DFT results

Compound & Space group & Case & Method & Result \\
\hline
Ac$_{2}$MoN$_{6}$W & P4mm & - & DFT-r2SCAN & first-neighbor distance r(Mo–N) 1.77 Å; first-neighbor distance r(W–N) 1.81 Å; first-neighbor distance r(Ac–N) 2.69 Å \\
AlN$_{3}$Sr$_{3}$ & P2$_{1}$/c & - & DFT-r2SCAN & ⟨q$_{Bader}$⟩(Sr) 1.40 e; ⟨q$_{Bader}$⟩(Al) 2.41 e; ⟨q$_{Bader}$⟩(N) -2.20 e \\
AgBaSb & I4$_{1}$md & - & r²SCAN+rVV10 & n(Ba 5p) per atom summed over filled states 6.0; centroid of the occupied Ba 5p PDOS (E$_{VBM}$ = 0) -13.72 eV; n(Ag 4d) per atom summed over filled states 9.9; centroid of the occupied Ag 4d PDOS (E$_{VBM}$ = 0) -4.87 eV; n(Sb 5s) per atom summed over filled states 1.7; centroid of the occupied Sb 5s PDOS (E$_{VBM}$ = 0) -9.03 eV \\
Zr4AlC2 & Cmcm & - & r²SCAN, Reuss's bound at 300 K & r2SCAN Reuss-averaged bulk modulus at 300 K 147.5 GPa \\
P$_{2}$Pb$_{2}$S$_{6}$ & P2$_{1}$/c & (11-3) facet & r²SCAN+rVV10 & surface energy per unit area 0.36 J m⁻² \\
Cl$_{6}$Rb$_{2}$Ta & Fm-3m & (111) facet, 17.2 Å film & DFT-PBEsol & surface energy per unit area 0.07 J m⁻² \\
Mg$_{2}$O$_{7}$Ta$_{2}$ & P2$_{1}$/c & - & G0W0 with spin-orbit coupling & calculated electronic band gap 5.78 eV \\
HfO$_{4}$Sn & Cmmm & - & AMSET (on r²SCAN's bands) & photodiode electron mobility μ$_{n}$ 149.8 cm2/V·s; μ$_{p}$ in the photodiode 13.7 cm2/V·s \\